compound  symmetry  system  method  remark  result  lab value
cubic Sr2YbReO6  Fm-3m  -  r²SCAN  -  mean Bader charge (Sr) 1.65 e; mean Bader charge (Yb) 1.97 e; mean Bader charge (Re) 2.67 e; mean Bader charge (O) -1.32 e  -
monoclinic Pd2Bi5  C2/c  -  r²SCAN+rVV10  -  mean Bader charge (Pd) -0.53 e; mean Bader charge (Bi) 0.21 e  -
Gd6IrO12  R-3  neutral Ir vacancy, Ir-rich  r²SCAN  -  defect formation energy 8.82 eV  -
rhombohedral ZnBeS2  R3m  -  r²SCAN  -  vibrational free energy (50 K) 55 meV/atom; vibrational free energy (100 K) 53 meV/atom; vibrational free energy (200 K) 43 meV/atom; vibrational free energy (298 K) 24 meV/atom; vibrational free energy (600 K) -73 meV/atom; vibrational free energy (1000 K) -257 meV/atom  -
Y3Se2S  Immm  -  r²SCAN  -  reflectance (450 nm) 27 %; reflectance (550 nm) 62 %; reflectance (633 nm) 73 %; reflectance (650 nm) 75 %  -
C24H28LiN8S4Sm  I-4  -  r²SCAN+rVV10  4f levels left out  calculated band gap 2.62 eV  -
orthorhombic SrCu2In5  Immm  -  r²SCAN  -  interband ε2 (3 eV) 12; interband ε2 (5 eV) 4.0  -
cubic YMgCuZn  F-43m  -  r²SCAN  -  shear modulus 36.0 GPa; Young's modulus 92.3 GPa; Poisson ratio 0.28; density 5.35 g/cm³; hydrostatic bulk modulus 71.1 GPa; universal anisotropy index 0.23  -
monoclinic CdBeTe2  Cm  -  r²SCAN  -  refractive indices for light polarised (along b) 2.682; refractive indices for light polarised (at θ = 84° from z and φ = 0° from x) 2.684; refractive indices for light polarised (at θ = 6° from z and φ = 180° from x) 2.766  -
triclinic Cu(C2SO4F3)2·4H2O  P-1  -  r²SCAN+U+rVV10  -  site moments (Cu) 0.75 μB  -
rock salt mercury selenide  Fm-3m  under an applied pressure of 1.5 GPa  HSE  -  calculated band gap 0.00 eV  HgSe (F-43m) at ambient pressure: band gap 0.0 eV (zero-gap material)
β-gallium oxide  C2/m  diffusion of interstitial potassium, 1+ charge state  r²SCAN  -  migration barrier (along [0 1 0]) 0.39 eV; upper bound on the migration barrier (within the (2 0 1) plane) 2.22 eV; upper bound on the migration barrier (in all three dimensions) 2.32 eV  -
orthorhombic In2Ga2N3As  Pmm2  +3.6% biaxial strain in (010), no Poisson relaxation  r²SCAN  -  lowest optical phonon at the zone centre (negative if imaginary) 67.04 cm⁻¹  -
cubic HfTaRu2  Fm-3m  -  r²SCAN  -  states at Fermi level with spin-orbit coupling 0.74 per eV per atom; cohesive energy with spin-orbit coupling 7.04 eV/atom  -
monoclinic Na2YBiO4  P2/m  under an applied pressure of 7.5 GPa  r²SCAN+D3(BJ)-ATM  -  calculated band gap 2.72 eV  -
Ta(110) on Hf-ended SrHfO3(010) (orthorhombic perovskite structure)  -  -  r²SCAN+rVV10  this method failed a lab check: a work of adhesion's change between two substrates  work of separation 1.93 J/m²; work of adhesion (at most twice the metal's surface energy) 1.93 J/m²; contact angle 109 degrees  -